Calculated properties

1. Ni2IrPd (space group P4/mmm): r2SCAN computed SOC-corrected band gap 0.00 eV
2. SnCo2La2 (space group Cmmm): r2SCAN computed SOC-corrected band gap 0.00 eV
3. Zn6CuHf2 (space group P-3m1): r2SCAN computed SOC-corrected band gap 0.00 eV